Simulation summary

According to r²SCAN, LiMnIn4S8 in Cm, No. 8 has a saturation magnetization of 0.15 T.